Computed values

1. intermetallic BaMg2Bi2 (No. 164): PET-OMAD-S+D3(BJ) (machine-learned potential) unit cell volume 158.6 Å³, number of atoms in the cell 5
2. 15R-silicon carbide: GGA-PBEsol cell volume (hexagonal axes, 30 atoms) 310.5 Å³
3. Cr2AsTe6 (No. 162): DFT-LDA conventional cell volume 218.5 Å³, number of atoms in the cell 9, volume per atom 24.28 Å³
4. PZO (No. 38): r²SCAN unit cell volume 146.8 Å³, number of formula units Z 2
5. SbOF (Aem2): r²SCAN unit cell volume (Z = 4) 216.5 Å³, volume per atom 18.04 Å³
6. Na2OsO4 (P-62m): r²SCAN unit cell volume (Z = 3) 246.5 Å³
7. strontium magnesium rhenium sulfide (Sr2MgReS6) (No. 225): GGA-PBE unit cell volume 893.3 Å³, number of atoms in the cell 40
8. tantalum chromium nickel carbide (Ta6Cr3Ni3C2) (No. 44): GGA-PBE volume of the unit cell 744.8 Å³, number of atoms in the cell 56
9. BST50 (No. 123): PET-OMat-S (machine-learned potential) unit-cell volume (10 atoms) 126.9 Å³
10. gallium(III) arsenide (No. 194): PBE+D3(BJ) cell volume V 75.95 Å³, number of atoms in the cell 4
11. YGa2N3 (P3m1): r²SCAN unit cell volume 81.11 Å³, number of formula units Z 1
12. Pb2GeSiO6 (No. 2): r²SCAN cell volume V 289.6 Å³, number of atoms in the cell 20